Calculated properties

NbW₃ (Immm) | HSE06 (remark: doubtful: it includes the strain energy of another functional's geometry) | energy relative to the Fm3̄m phase: 9.41 meV per atom